AgAl2S4 (space group P-42m), +0.5% biaxial strain in the (001) plane | r2SCAN | N(E) within ~0.2 eV of EF: 0.628 states/eV per atom | strain energy per atom: 0.368 meV/atom | half-trace of the in-plane stress tensor (compression negative): 0.434 GPa
cubic VAu7 (space group No. 225) | vdW-DF-cx | N(E) within ~0.2 eV of EF: 0.691 states/eV per atom | spin polarisation near the Fermi level: 46.07 % | largest atomic spin magnetic moment: 2.841 μB
AgTlVF6 (space group F-43m) | PBEsol | N(E) within ~0.2 eV of EF: 0.915 states/eV per atom | spin polarisation near the Fermi level: 100 % | largest atomic spin magnetic moment: 0.783 μB
Sc2SiTe (space group R-3m), +2% biaxial strain in the (10-10) plane | TPSS | N(E) within ~0.2 eV of EF: 0.202 states/eV per atom | mean Fermi velocity ⟨vF⟩: 5.306 10⁵ m/s
delta-AuSn, -1% biaxial strain in the (0001) plane | PBEsol+D3(BJ) | N(E) within ~0.2 eV of EF: 0.327 states/eV per atom | mean Fermi velocity ⟨vF⟩: 11.47 10⁵ m/s | strain energy per atom: 2.984 meV/atom | half-trace of the in-plane stress tensor (compression negative): -1.807 GPa
orthorhombic CdSnS (space group No. 63), at 1 GPa | OFR2 | N(E) within ~0.2 eV of EF: 0.256 states/eV per atom
monoclinic Tl4SSe (space group No. 12), -2.4% biaxial strain in the (010) plane | HSE03 | N(E) within ~0.2 eV of EF: 0.055 states/eV per atom
TaHfV2N4 (space group Pmm2) | PBEsol | N(E) within ~0.2 eV of EF: 0.530 states/eV per atom | Hill shear modulus: 210.0 GPa | Young's modulus (Voigt–Reuss–Hill average): 516.0 GPa | Poisson's ratio (Voigt–Reuss–Hill average): 0.229 | longitudinal wave velocity of the polycrystalline aggregate: 7.403 km/s | speed of sound (shear waves, polycrystal): 4.389 km/s